DFT results

crystal & symmetry & case & theory & result \\
\hline
a-Si-Mg-Sc-O (cation ratio Si:Mg:Sc = 42:34:24) & - & - & a learned potential & density 2.897 g/cm³; number density 79.864 atoms/nm³; mean coordination of the cations 4.727 \\
samarium gallium oxide (Sm$_{3}$GaO$_{6}$) & Cmc2$_{1}$, no. 36 & evaluated at temperature T = 300 K & r²SCAN & lattice thermal conductivity within one 100 nm grain (a) 2.9 W/(m K); lattice thermal conductivity within one 100 nm grain (b) 2.6 W/(m K); lattice thermal conductivity within one 100 nm grain (c) 3.8 W/(m K) \\